1. ordered Hf0.5Zr0.5Se2 [P21/m], two-dimensional (2D) nanosheet, 1-layer: PET-OMAD-S+D3(BJ) (machine-learned potential) cleavage energy 0.73 J/m²
2. Hf3S5Se [Cm], two-dimensional (2D) nanosheet, 2-layer slab: r2SCAN+D3(BJ) cleavage energy 0.34 J/m²
3. NbSe2 [P63/mmc], two-dimensional (2D) nanosheet, 4-layer slab: PBE+D3(BJ) cleavage energy 0.60 J/m²
4. Li3AuH4O4 [Cm], two-dimensional (2D) nanosheet, 2-layer slab: PBE+D3(BJ) cleavage energy 1.24 J/m²
5. ordered Hf0.5Ti0.5Se2 [C2/m], two-dimensional (2D) nanosheet, 2-layer slab: r2SCAN+rVV10 cleavage energy 0.33 J/m²
6. SbBr3 [R-3], sheet, 1 layer: r2SCAN+D3(BJ) cleavage energy 0.15 J/m²
7. Ti2PbBiO6 [R3], two-dimensional (2D) nanosheet, 1-layer: rVV10 cleavage energy 0.64 J/m²
8. TiSnSe4 [P2/m], two-dimensional (2D) nanosheet, 1-layer: DFT-LDA cleavage energy 0.23 J/m²
9. ordered Bi2S1.5Se1.5 [C2/m], two-dimensional (2D) nanosheet, 2-layer slab: PBE+D3(BJ) cleavage energy 0.37 J/m²
10. C [R-3m], two-dimensional (2D) nanosheet, 1-layer: DFT-LDA cleavage energy 0.15 J/m²
11. γ-GaSe [R3m], two-dimensional (2D) nanosheet, 1-layer: MACE-MPA-0+D3(BJ) (machine-learned potential) cleavage energy 0.32 J/m²
12. MoSTe [Cm], two-dimensional (2D) nanosheet, 2-layer slab: MACE-MPA-0+D3(BJ) (machine-learned potential) cleavage energy 0.53 J/m²
13. ordered W0.5Mo0.5SSe [Pm], two-dimensional (2D) nanosheet, 1-layer: PBE+D3(BJ) cleavage energy 0.58 J/m²
14. rhombohedral Bi2Se3 [R-3m], two-dimensional (2D) nanosheet, 2-layer slab: DFT-LDA cleavage energy 0.29 J/m²
15. MnZnCl4 [C2/m], two-dimensional (2D) nanosheet, 1-layer: rVV10 cleavage energy 0.25 J/m²
16. SnSSe [P-3m1], sheet, 2 layers: MACE-MPA-0+D3(BJ) (machine-learned potential) cleavage energy 0.42 J/m²